Computed values

crystal  space group  system  theory  remark  result
MoWFe2Pt4  P4/mmm  1/1 SL  DFT-PBEsol  -  bulk modulus 264 GPa
Zr4N3  R-3m  -  PET-MAD-S 1.6 (machine-learned potential)  -  elastic constant C44 91.75 GPa; Poisson's ratio (Hill average) 0.246; longitudinal speed of sound in a polycrystal 6.609 km/s; transverse speed of sound in a polycrystal 3.834 km/s; elastic Debye temperature 523.4 K
Fr3Pb2F7  I4/mmm  -  r2SCAN shifted to the HSE06 gap + spin-orbit coupling  -  onset of direct absorption at 1 per μm 3.33 eV; theoretical onset above band gap 0.01 eV; onset of direct absorption at 10 per μm 4.69 eV; direct absorption at 589 nm 0.00 per μm; efficiency of an ideal solar cell 0.5 μm thick by direct absorption 2.0 %
La6MoO12  R-3  -  DFT-HSE06  -  theoretical band gap 3.92 eV
MAX-phase V2GaC  -  -1.5% (0001) biaxial strain  DFT-HSE06  -  volume 11.4 Å³ per atom
niggliite (PtSn)  -  temperature: 300 K  DFT-r2SCAN  -  median free path (heat carriers) 36 nm; median speed (heat carriers) 1.7 km/s; median lifetime (heat carriers) 15 ps
crystalline CuIr on amorphous HfO2 with 4.5 O/nm² between them  -  -  r2SCAN with HSE06 band edges  a learned potential made the glass; doubtful  hole barrier 2.349 eV
Sc2RhGa8(113) surface  P4/mmm  -  RPBE  -  adsorption energy of whole N2 in RPBE -0.25 eV